| crystal | space group | method | result |
|---|---|---|---|
| Cu5Si | P-62m | r²SCAN | volume of the unit cell (Z = 1) 69.33 Å³ |
| hexagonal InYO3 | P63cm | r²SCAN+rVV10 | unit cell volume (30 atoms) 417.3 Å³ |